According to r2SCAN+rVV10, BaSn5Te7 [Cmcm] has a nearest neighbours (Sn–Te) of 2.94 Å and a nearest neighbours (Ba–Te) of 3.41 Å.
At the DFT-r2SCAN level, AlGaN2(0001) covered by NbPd3 shows an interface energy of 1.43 J/m².
According to DFT-HSE06, the oxygen 1s core state in O10 Sr4 Ti3 [I4/mmm, #139] has a binding energy from the valence band top of 526.39 eV.
According to DFT-HSE06, Bi1 Li6 Sb1 [R-3m, #166] has a calculated band gap of 0.95 eV.
According to DFT-r2SCAN, ordered Ba1.5Ca0.5Mg [P4/mmm, #123] has a bulk modulus of 14 GPa.
According to DFT-HSE06, Cl6 Pb1 Tl1 Y1 [P-31c, #163] has a calculated band gap of 4.98 eV.
At the r2SCAN+rVV10 level, F2 O1 Sn2 [P2_1/m, #11] (remark: elastically unstable) shows an elastic constant (C11) of 23.9 GPa, an elastic constant (C12) of -0.2 GPa, an elastic constant (C13) of 15.1 GPa, an elastic constant (C22) of 68.7 GPa, an elastic constant (C23) of 39.4 GPa and an elastic constant (C33) of 64.3 GPa.
At the DFT-PBEsol level, LiLaO2 [P4/nmm] shows an elastic constant C33 of 187.3 GPa, an elastic constant C44 of 1.74 GPa and a Poisson's ratio (Hill average) of 0.409.